When CsK2VSe4 [I-42m] is calculated with r²SCAN+rVV10, the average QTAIM charge of Cs is 0.80 e, the average QTAIM charge of K is 0.82 e, the average QTAIM charge of V is 1.48 e and the average QTAIM charge of Se is -0.98 e.
When tetragonal Rh<sub>5</sub>Y<sub>2</sub>As<sub>2</sub> [P4/mmm] is calculated with r2SCAN, the average QTAIM charge of Y is 1.79 e, the average QTAIM charge of Rh is -0.62 e and the average QTAIM charge of As is -0.24 e.
When monoclinic AuPtCa<sub>2</sub> [P2<sub>1</sub>/m] is calculated with r2SCAN, the average QTAIM charge of Ca is 1.40 e, the average QTAIM charge of Pt is -1.59 e and the average QTAIM charge of Au is -1.21 e.
We ran r2SCAN on trigonal WAl<sub>2</sub>O<sub>6</sub> [P-31m] and found that its average QTAIM charge of Al is 2.59 e, its average QTAIM charge of W is 3.23 e and its average QTAIM charge of O is -1.40 e.
When Ca4MgAg [F-43m] is calculated with r2SCAN, the average QTAIM charge of Ca is 1.11 e, the average QTAIM charge of Mg is -1.80 e and the average QTAIM charge of Ag is -2.65 e.
When monoclinic RhMg<sub>2</sub>GeSi [C2/m] is calculated with r2SCAN, the average QTAIM charge of Mg is 1.61 e, the average QTAIM charge of Rh is -1.70 e, the average QTAIM charge of Ge is -1.55 e and the average QTAIM charge of Si is 0.03 e.
We ran r2SCAN on hexagonal In<sub>3</sub>Pt<sub>2</sub>RhMg<sub>3</sub> [P-62m] and found that its average QTAIM charge of Mg is 1.60 e, its average QTAIM charge of Rh is -1.45 e, its average QTAIM charge of Pt is -1.93 e and its average QTAIM charge of In is 0.17 e.
When rhombohedral Al<sub>2</sub>NiSe<sub>4</sub> [R-3m] is calculated with r²SCAN+rVV10, the average QTAIM charge of Ni is 0.74 e, the average QTAIM charge of Al is 2.19 e and the average QTAIM charge of Se is -1.28 e.
When orthorhombic BaSbO<sub>2</sub>F [Cmcm] is calculated with r2SCAN, the average QTAIM charge of Ba is 1.66 e, the average QTAIM charge of Sb is 1.87 e, the average QTAIM charge of O is -1.32 e and the average QTAIM charge of F is -0.88 e.
When rhombohedral Cu<sub>3</sub>Ba [R-3m] is calculated with r2SCAN, the average QTAIM charge of Ba is 1.16 e and the average QTAIM charge of Cu is -0.39 e.
When orthorhombic AlCa<sub>3</sub> [Pnma] is calculated with r2SCAN, the average QTAIM charge of Ca is 1.14 e and the average QTAIM charge of Al is -3.41 e.
When Ba2Pd4AgBi3 [P-4m2] is calculated with r²SCAN+rVV10, the average QTAIM charge of Ba is 1.30 e, the average QTAIM charge of Pd is -0.58 e, the average QTAIM charge of Ag is -0.12 e and the average QTAIM charge of Bi is -0.05 e.
We ran r²SCAN+rVV10 on monoclinic C<sub>11</sub>H<sub>9</sub>N<sub>3</sub>O<sub>2</sub> [P2<sub>1</sub>] and found that its average QTAIM charge of C is 0.30 e, its average QTAIM charge of H is 0.21 e, its average QTAIM charge of O is -1.22 e and its average QTAIM charge of N is -0.92 e.
When monoclinic KBOF<sub>2</sub> [P2<sub>1</sub>/c] is calculated with r2SCAN, the average QTAIM charge of K is 0.91 e, the average QTAIM charge of B is 2.47 e, the average QTAIM charge of O is -1.64 e and the average QTAIM charge of F is -0.87 e.
When Ba2CaYTe4 [P2/m] is calculated with r²SCAN+rVV10, the average QTAIM charge of Ba is 1.31 e, the average QTAIM charge of Ca is 1.46 e, the average QTAIM charge of Y is 1.79 e and the average QTAIM charge of Te is -1.47 e.
We ran r2SCAN on hexagonal Zn<sub>3</sub>Pd<sub>2</sub>NiZr<sub>3</sub> [P-62m] and found that its average QTAIM charge of Zr is 1.62 e, its average QTAIM charge of Ni is -0.88 e, its average QTAIM charge of Pd is -1.62 e and its average QTAIM charge of Zn is -0.25 e.
We ran r²SCAN+rVV10 on tetragonal Sr<sub>2</sub>Ge<sub>2</sub>Bi [P4/mbm] and found that its average QTAIM charge of Sr is 1.35 e, its average QTAIM charge of Ge is -1.07 e and its average QTAIM charge of Bi is -0.55 e.
When rhombohedral Sn<sub>4</sub>Pd<sub>8</sub>Sc<sub>3</sub>Y [R-3m] is calculated with r2SCAN, the average QTAIM charge of Y is 1.73 e, the average QTAIM charge of Sc is 1.63 e, the average QTAIM charge of Pd is -0.90 e and the average QTAIM charge of Sn is 0.14 e.
When orthorhombic Au<sub>3</sub>AgLa<sub>2</sub> [Imm2] is calculated with r2SCAN, the average QTAIM charge of La is 1.66 e, the average QTAIM charge of Ag is -0.49 e and the average QTAIM charge of Au is -0.94 e.
When rhombohedral GdNaSe<sub>2</sub> [R-3m] is calculated with r²SCAN+rVV10, the average QTAIM charge of Na is 0.86 e, the average QTAIM charge of Gd is 1.86 e and the average QTAIM charge of Se is -1.36 e.
We ran r2SCAN on NaRaBO3 [C2/m] and found that its average QTAIM charge of Na is 0.88 e, its average QTAIM charge of Ra is 1.62 e, its average QTAIM charge of B is 2.37 e and its average QTAIM charge of O is -1.63 e.
We ran r2SCAN on tetragonal Ir<sub>5</sub>TaTi<sub>4</sub> [P4/mmm] and found that its average QTAIM charge of Ti is 1.54 e, its average QTAIM charge of Ta is 1.29 e and its average QTAIM charge of Ir is -1.49 e.
We ran r2SCAN on orthorhombic Pd<sub>3</sub>TiSc<sub>2</sub> [Cmmm] and found that its average QTAIM charge of Sc is 1.58 e, its average QTAIM charge of Ti is 1.49 e and its average QTAIM charge of Pd is -1.55 e.
When triclinic C<sub>24</sub>H<sub>30</sub>Ho<sub>2</sub>O<sub>18</sub>P<sub>6</sub> [P-1] is calculated with r²SCAN+rVV10, the average QTAIM charge of Ho is 2.34 e, the average QTAIM charge of H is 0.18 e, the average QTAIM charge of C is -0.20 e, the average QTAIM charge of P is 3.66 e and the average QTAIM charge of O is -1.52 e.